Computed values

## BiP₃S₆ (P2₁/m)
LDA results
reciprocal of the direction-averaged inverse hole effective mass: 0.587 mₑ

## WO₃ (Pbcm)
r2SCAN with spin–orbit coupling results
intrinsic carrier concentration ni at T = 900 K: 1e+16 cm⁻³

## Na₂MgSiO₄ (Pc), at 300 K
r²SCAN results
lattice thermal conductivity: 6.0 W/m·K
lattice thermal conductivity κl in the absence of isotopic disorder: 6.0 W/m·K
polycrystalline lattice thermal conductivity (100 nm grain size): 4.0 W/m·K
phonon thermal diffusivity Dph: 2.5 mm²/s
heat capacity at constant volume (Cv): 2.38 MJ/(m³ K)
anharmonic phonon linewidth as a percentage of phonon frequency (weighted by heat capacity): 2.2

## Y₂Ni₃AlGe₄ (P4̄m2)
r²SCAN results
formation enthalpy: -0.7 eV atom⁻¹